Computed values

r²SCAN with HSE06 band edges predicts that O replacing P in FeSi4P4 [P1] (on the 1a site, fractional coordinates 0.76, 0.64, 0.56) has an unpaired-electron count n_unp at a net charge of +1 of 0.00, an unpaired-electron count n_unp at a net charge of 0 of 1 and an unpaired-electron count n_unp at a net charge of -1 of 0.00.
r2SCAN predicts that Ca5Mg2Ni2 [Cmce] has a colour parameter L* of 81, a color coordinate a* of 3, a yellowness (b*) of 3 and a CIELAB chroma C* of 4.
r²SCAN+SOC gives holes in Ba2BiInSe5 [Cmc2_1] a S (600 K, doping 1e+18 cm⁻³) of 634 uV/K, a S (600 K, doping 1e+19 cm⁻³) of 436 uV/K, a S (600 K, doping 1e+20 cm⁻³) of 242 uV/K and a S (600 K, doping 1e+21 cm⁻³) of 68 uV/K.
r²SCAN+U gives Sm2NiMnO6 [P2_1/c] a Curie temperature excluding 4f moments of 169 K, a magnetic ordering temperature in the mean-field approximation with 4f moments omitted of 246 K, a paramagnetic Curie temperature θp with 4f moments omitted of 231 K, a spin wave (SW) bandwidth WSW of 111 meV, a spin-wave stiffness coefficient of 102 meV Å² and a micromagnetic exchange stiffness of 1.8 pJ/m.
HSE06+SOC gives electrons as charge carriers in pyrostilpnite Ag3SbS3 a peak τ-scaled power factor σS²/τ at 300 K of 16 ×10¹⁰ W/(m K² s), a peak τ-scaled power factor σS²/τ at 600 K of 36 ×10¹⁰ W/(m K² s) and a peak τ-scaled power factor σS²/τ at 900 K of 45 ×10¹⁰ W/(m K² s).
r2SCAN predicts that the (001) surface of BaCaAu3 [Cmcm] (ending in BaCaAu3 over BaCaAu3) has an isotropic part of the surface stress tensor (positive for tension) of 0.6 N/m.
HSE06 gives a native Si interstitial in olivine-type Ca2SiS4 an E(4+/2+) - E_VBM of 0.82 eV, an E_CBM - E(4+/2+) of 3.43 eV, an E(2+/+) - E_VBM of 2.03 eV, an E_CBM - E(2+/+) of 2.22 eV, an E(+/0) - E_VBM of 2.04 eV and an E_CBM - E(+/0) of 2.21 eV.
r²SCAN+U gives Mn2FeNbO6 [R3] a formation energy per atom of -2.30 eV/atom.
r²SCAN+rVV10 predicts that cubic Cu3Au (110) on an orthorhombic ScAlO3 (001) substrate has a shortest interatomic distance across the interface of 1.92 Å and an interface dipole potential step ΔV of 0.21 eV.
PBE gives LiNO3 [R-3c] a calculated smallest direct gap of 3.43 eV.
r2SCAN predicts that Cu4Zn8Sn [I4/mmm] has a V/N of 14.4 A^3/atom.
r2SCAN predicts that BeCd3S4 [I-42m] (remark: doubtful) has a lattice thermal conductivity parallel to c (300 K) of 6.226 W m⁻¹ K⁻¹.